DFT results

Formula	Space group	Case	Method	Calculated E_gap [eV]	measured
monoclinic MnSb₂S₄	#12	-	HSE06 hybrid DFT	1.8	MnSb2S4 (phase not stated): band gap 1.0 eV (600 to 750 K, thermal gap, electrical conductivity)
Ti₆PdSn₂	#189	-	HSEsol	0.0	-
Ni6PdPt2	P42/mnm	-	r2SCAN meta-GGA	0.0	-
MgCdTe₂	#160	-	HSE06 hybrid DFT	2.2	-
YBiCu₂O₄	#187	2/2 superlattice	DFT (PBEsol)	0.6	-
Pb2SiS4	P21/c	-	HSE06 hybrid DFT	3.0	-
MgSn₅Br₁₂	#12	-	r2SCAN+rVV10	2.4	-
La₅RuSn₂(010) slab	#55	6.2 Å thick	r2SCAN meta-GGA	0.0	-
Be₄As₂S	#119	-	r2SCAN+rVV10	1.2	-
MgAu₂O₄	#88	-	HISS+SOC	3.8	-
V3PtN	Pm-3m	-	BEEF-vdW	0.0	-
TiSn₂PtS₈	#8	pressure: 2 GPa	vdW-DF2	0.0	-
RbBBr₃	#58	-	HSE06 hybrid DFT	5.3	-
Cs₂I₃O₈(IO₃)	#173	-	HSE06 hybrid DFT	4.2	-
SnSi₇	#115	biaxial ε_∥ = +2.4%, (001) plane	r2SCAN meta-GGA	0.3	-
RbOsF₈	#129	-	HSE06 hybrid DFT	2.9	-